{"formula": "Cu2HgRuSe4", "sg": "P21/m, no. 11", "xc": "r²SCAN+rVV10", "volume of the unit cell (Z = 2) [Å³]": 318.9}
{"formula": "CaCu3Ga2", "sg": "P6/mmm, no. 191", "xc": "r²SCAN+rVV10", "volume of the unit cell (6 atoms) [Å³]": 94.26}
{"formula": "Mg3Y2Co2", "sg": "Cmmm, no. 65", "xc": "PET-OMat-S (machine-learned potential)", "volume of the unit cell (14 atoms) [Å³]": 303.3, "volume per atom [Å³]": 21.66}
{"formula": "Tb2O3", "sg": "P-3m1, no. 164", "xc": "r²SCAN", "volume of the unit cell (Z = 1) [Å³]": 68.65, "volume per atom [Å³]": 13.73}
{"formula": "K2NiF4-type Sr2RuO4", "xc": "MACE-MPA-0 (machine-learned potential)", "volume of the unit cell [Å³]": 196.8, "number of atoms in the cell": 14}
{"formula": "NiSn", "sg": "P63/mmc, no. 194", "xc": "optB86b-vdW", "volume of the unit cell [Å³]": 68.65, "number of formula units Z": 2, "volume per atom [Å³]": 17.16}
{"formula": "Rb2CdSiTe4", "sg": "C2, no. 5", "xc": "r²SCAN+rVV10", "volume of the unit cell [Å³]": 611.5, "number of atoms in the cell": 16, "volume per atom [Å³]": 38.22}
{"formula": "TbB3O6", "sg": "C2/c", "xc": "r²SCAN", "volume of the unit cell [Å³]": 383.6, "number of formula units Z": 4}
{"formula": "farringtonite-type Co3(PO4)2", "xc": "r²SCAN+U", "volume of the unit cell [Å³]": 321.6, "number of atoms in the cell": 26}
{"formula": "ScIBr", "sg": "P21/m, no. 11", "xc": "HSE06+D3(BJ)", "volume of the unit cell (Z = 2) [Å³]": 166.3, "volume per atom [Å³]": 27.72}
{"formula": "AuAlS2", "sg": "Pccm", "xc": "r²SCAN+rVV10", "volume of the unit cell (Z = 2) [Å³]": 176.5, "volume per atom [Å³]": 22.06}
{"formula": "MnV2O5", "sg": "C2/c", "xc": "r²SCAN+U", "volume of the unit cell [Å³]": 372.2, "number of atoms in the cell": 32}